DFT results

Task: estimate the r2SCAN result for SrAs₂Se₃S (space group P1, #1).
Answer: conventional cell volume 202.6 Å³ and number of atoms in the cell 7

Task: estimate the PET-OMat-S (machine-learned potential) result for Ni₂SiGe (space group P2₁, #4).
Answer: conventional cell volume 98.67 Å³ and number of formula units Z 2

Task: estimate the PET-OMat-S (machine-learned potential) result for Sn₅CGe₄ (space group Imm2, #44).
Answer: conventional cell volume (20 atoms) 536.1 Å³ and volume per atom 26.80 Å³

Q: What does PET-OMAD-S (machine-learned potential) give for CdHgZnTe3 (space group Imm2)?
A: The conventional cell volume is 386.3 Å³ and the number of formula units Z is 2.

Task: estimate the r2SCAN result for the hafnium niobium nitride HfNb₂N (space group Cmc2₁, #36).
Answer: conventional cell volume 249.5 Å³ and number of formula units Z 4

Task: estimate the r2SCAN result for the lithium iron nickel phosphide Li₂Fe₃Ni₉P₇ (space group P6̄, #174).
Answer: conventional cell volume (Z = 1) 245.7 Å³

Task: estimate the CHGNet 0.3.0 (machine-learned potential) result for B20 NiSi (space group P213).
Answer: conventional cell volume 91.88 Å³ and number of atoms in the cell 8

Task: estimate the HSE06 result for the lead magnesium selenide Pb₃Mg₂Se₅ (space group R3̄m, #166).
Answer: conventional cell volume (hexagonal axes) 769.5 Å³, number of atoms in the cell 30 and volume per atom 25.65 Å³

Task: estimate the r²SCAN+rVV10 result for the titanium oxide Ti₃O (space group P3̄1c, #163).
Answer: conventional cell volume (Z = 4) 214.4 Å³

Q: What does PBEsol give for Ca2Zn3Se4Te (space group R3m)?
A: The conventional cell volume (hexagonal axes, Z = 3) is 827.4 Å³.

Q: What does rev-vdW-DF2 give for rock-salt MnO?
A: The conventional cell volume is 85.04 Å³, the number of atoms in the cell is 8 and the volume per atom is 10.63 Å³.

Q: What does PBE give for Mn5Si3-type Nb₅Si₃?
A: The conventional cell volume (Z = 2) is 261.8 Å³.

Q: What does rSCAN give for the tantalum niobium vanadium nitride Ta₂Nb₃VN₆ (space group P3m1, #156)?
A: The conventional cell volume (Z = 1) is 125.5 Å³.

Q: What does PBE give for the Mg-Co-In compound Mg₂Co₁₁In₇ (space group P2/m, #10)?
A: The conventional cell volume (20 atoms) is 315.0 Å³.

Q: What does r2SCAN give for WSi₂N₄ (space group P6₃/mmc, #194)?
A: The conventional cell volume is 147.0 Å³ and the number of atoms in the cell is 14.

Task: estimate the r2SCAN result for Zn2SnGeAs4 (space group C2).
Answer: conventional cell volume 382.7 Å³, number of formula units Z 2 and volume per atom 23.92 Å³